Calculated properties

Formula & Symmetry & Method & Position of the strongest Raman peak [1/cm] & Percentage contribution of the strongest mode to the total integrated Raman intensity & Raman efficiency of the strongest peak [×10⁻⁹ per cm per sr] & Spectrally integrated Raman efficiency (all bands) [×10⁻⁹ per cm per sr] & Directionally averaged high-frequency permittivity \\
\hline
strontium dialuminate & No. 31 & DFT-r2SCAN & 414 & 14 & 13 & 96 & 2.67 \\